Simulation summary

MgCd2WO6 (space group R3)
functional: PET-OMat-S (machine-learned potential)
unit cell volume (hexagonal axes, Z = 3): 365.2 Å³
volume per atom: 12.17 Å³